First-principles data

| compound | space group | functional | result |
|---|---|---|---|
| Ag2GeSbTe4 | P2/m, monoclinic | r2SCAN+rVV10 | D(E_F) with spin-orbit interaction 0.28 per eV per atom |
| Zn3Au4Cr | R-3m, rhombohedral | r2SCAN | D(E_F) with spin-orbit interaction 0.28 per eV per atom |
| WLa2C2 | P4_2/mnm, tetragonal | r2SCAN | D(E_F) with spin-orbit interaction 0.59 per eV per atom; atomisation energy per atom including spin-orbit effects 6.37 eV/atom |
| ZnIr4Y2Si3 | P-4m2, tetragonal | r2SCAN | D(E_F) with spin-orbit interaction 0.57 per eV per atom; atomisation energy per atom including spin-orbit effects 5.93 eV/atom |